Calculated properties

With DFT-PBEsol, we obtain for Mo$_6$PtIr [Pm-3] a Poisson's ratio from the Hill-averaged bulk and shear moduli of 0.349, a longitudinal sound velocity v$_l$ (polycrystalline) of 5.714 km s⁻¹, a polycrystalline shear wave velocity of 2.753 km s⁻¹ and a Debye characteristic temperature from elastic data of 372.3 K.
With DFT-PBEsol, we obtain for Mg$_7$Ga [Fm-3m] a Poisson's ratio from the Hill-averaged bulk and shear moduli of 0.276, a longitudinal sound velocity v$_l$ (polycrystalline) of 5.379 km s⁻¹, a polycrystalline shear wave velocity of 2.992 km s⁻¹ and a Debye characteristic temperature from elastic data of 356.5 K.